1. hexagonal LiBH4 [P63mc]: DFT-r2SCAN mean optical dielectric constant 2.36
2. CuAgSr2Se2F2 [P-4m2]: DFT-r2SCAN mean optical dielectric constant 5.19